Computed values

r2SCAN+rVV10 gives PtSi (101)/BP (110) a minimum interfacial distance of 2.04 Å and an interface dipole of -0.145 eV.
r2SCAN's bands fitted to HSE06's (with spin-orbit coupling) predicts that Mg3PbO [Pm-3m, no. 221] (temperature: 300, bands: hse06, doping: 20) has a HSE06+SOC band gap of the bands used (negative for band overlap) of -0.26 eV.
r2SCAN+rVV10 gives Ba3Ag2S4 [C2/m, no. 12] a hole effective mass along [010] of 0.57 m_e, a hole effective mass mh* at 5° from the (100) normal of 2.1 m_e and a hole eff. mass (5° from c) of 8.1 m_e.
r²SCAN gives Zn2AlCr3S8 [R-3m, no. 166] a zinc phonon band centre of 151 cm⁻¹, an aluminum phonon band centre of 285 cm⁻¹, a chromium phonon band centre of 242 cm⁻¹ and a sulfur phonon band centre of 280 cm⁻¹.
r²SCAN gives NbMoSi [Pnma, no. 62] an ε″ (interband, 0.5 eV) of 87, an ε″ (interband, 0.75 eV) of 52, an ε″ (interband, 1 eV) of 36, an ε″ (interband, 1.25 eV) of 27, an ε″ (interband, 1.5 eV) of 27 and an ε″ (interband, 2 eV) of 23.
r²SCAN predicts that Ni3Zn2P [R-3m] has a free-carrier plasma energy without interband screening of 4.65 eV, a smallest principal Drude plasma energy ħω_p of 3.52 eV, a lowest-energy plasmon of 19.44 eV, a plasmonic figure of merit −ε′/ε″ at 633 nm of 0.33, a total solar absorptance of an opaque surface of 41 % and a VLT (10 nm film) of 29 %.
r2SCAN with HSE06 band edges gives a nitrogen vacancy (V_{N}) in ScAlN2 [Pmc21, no. 26] (site 2a at 0 0.18 0.56) a photoluminescence linewidth at 300 K for recombination of a valence-band hole with the defect in charge state 0 of 0.49 eV.
r²SCAN gives CsRbH2S2 [Pm, no. 6] a lowest zone-center optical phonon frequency (negative if imaginary) of 27.32 cm⁻¹.
r²SCAN predicts that LaCu [P63/mmc, no. 194] has an electronic density of states near the Fermi level (within about 0.2 eV) of 1.175 states/eV per atom, a VRH shear modulus G of 7.97 GPa, an E_VRH of 21.23 GPa, a C11 of 62.21 GPa, a C12 of 42.64 GPa and a C13 of 15.17 GPa.
r2SCAN+rVV10 gives Tl2NbBr6 [P21/c, no. 14] a TC of 19 K, a magnetic transition temperature (MFA) of 27 K, a Weiss temperature θW of 27 K, a magnon band width of 32 meV, a spin wave stiffness parameter Dsw of 100 meV Å² and an exchange stiffness parameter of 0.14 pJ/m.
r²SCAN gives AgPt [P4/nmm] (on the lattice of RuPt) a lowest zone-center optical phonon frequency (negative if imaginary) of 101.0 cm⁻¹, a phonon resistivity ρph perpendicular to c at T = 300 K of 4.953 uOhm cm, a c-axis ρe-ph at 300 K of 7.860 uOhm cm, an EPC constant λ of 0.221 and an electron MFP at 300 K of 18.23 nm.
vdW-DF-cx gives Mo2IrCuAl2 [F222, no. 22] an electronic density of states near the Fermi level (within about 0.2 eV) of 0.446 states/eV per atom.
r²SCAN gives AgBiZrS4 [Imma, no. 74] (at 300 K) a κ_lat of 1.8 W/mK, an isotopically pure κph of 1.8 W/mK, a κph with boundary scattering for 100 nm grains of 1.2 W/mK, a lattice heat diffusivity of 1.1 mm²/s, an isochoric volumetric heat capacity of 1.59 MJ/(m³ K) and a heat-capacity-weighted mean anharmonic linewidth relative to frequency (%) of 4.5.
r²SCAN predicts that Hf6Sn2Ge [P-62m, no. 189] has a calculated E_gap of 0.00 eV.
r²SCAN gives YMgZn2Ga2 [P-3m1, no. 164] a 400–700 nm absorption cross section per volume of a sphere in water in the small-particle limit of 11 μm²/μm³ and a 700–1350 nm absorption cross section per volume of a sphere in water in the small-particle limit of 5.6 μm²/μm³.
GGA-PBEsol gives Rh3Al5 [Fmm2] a lowest zone-center optical phonon frequency (negative if imaginary) of -52.72 cm⁻¹.
r2SCAN+rVV10 gives Cs3Er2I9 [P63/mmc, no. 194] an effective hole mass parallel to the ab plane of 1.4 m_e and a hole effective mass along the c axis of 4.4 m_e.
GGA-PBEsol gives AgInTe2 [Amm2, no. 38] an electronic density of states near the Fermi level (within about 0.4 eV) of 0.208 states/eV per atom.
r2SCAN+U predicts that CrAsO4 [Cmcm] has a me* (DOS) of 1.1 m_e, an effective density of states in the conduction band at 300 K of 2.7e+19 cm⁻³, an energy of the next same-spin conduction band above the lowest conduction band of 0.02 eV, a hole effective mass of 6.8 m_e, an effective hole mass for density of states calculations of 14 m_e and a valence band effective density of states Nv at 300 K of 1.4e+21 cm⁻³.
r²SCAN gives Y4MgCu3 [Pmmm] a free-carrier plasma energy without interband screening of 3.64 eV, a smallest principal Drude plasma energy ħω_p of 3.29 eV, a lowest-energy plasmon of 11.81 eV, a plasmonic figure of merit −ε′/ε″ at 633 nm of 0.18, a total solar absorptance of an opaque surface of 42 % and a VLT (10 nm film) of 39 %.
r²SCAN gives Ba5SrPt4 [C2/m, no. 12] a 5p orbital population per Ba atom (occupied states) of 6.0, a centroid of the occupied Ba 5p PDOS (EF = 0) of -13.96 eV, a 5d orbital population per Pt atom (occupied states) of 9.6 and a centroid of the occupied Pt 5d PDOS (EF = 0) of -2.65 eV.
r²SCAN gives Ti4VGe3 [I4/mcm, no. 140] a shear modulus of 87 GPa and a Young modulus of 217 GPa.
r²SCAN predicts that SrPtV2O8 [P-3m1, no. 164] has a me* (DOS) of 14 m_e, an effective density of states in the conduction band at 300 K of 1.3e+21 cm⁻³, an E_CB2 − E_CB1 of 0.00 eV, a hole effective mass of 2.0 m_e, an effective hole mass for density of states calculations of 4.2 m_e and a valence band effective density of states Nv at 300 K of 2.1e+20 cm⁻³.
r2SCAN+SOC gives free holes in DyCuSn [P63mc, no. 186] (remark: The undoped crystal's own electrons and holes change the coefficient by 10 μV/K or more up to 10²⁰ per cm³ at 300 K, up to 10²⁰ at 600 K and up to 10²¹ at 900 K, and the second set's often at heavier doping and lower temperature too. Those values, of which some even have their sign reversed, hang on the overlap, and on giving electrons and holes the same relaxation time. r2SCAN can close a real gap. In the DFT code and without spin-orbit coupling, HSE06 gives these bands no gap) a peak relaxation-time-normalized power factor at 300 K of 0.028 ×10¹⁰ W/(m K² s), a peak relaxation-time-normalized power factor at 600 K of 0.31 ×10¹⁰ W/(m K² s) and a peak relaxation-time-normalized power factor at 900 K of 0.64 ×10¹⁰ W/(m K² s).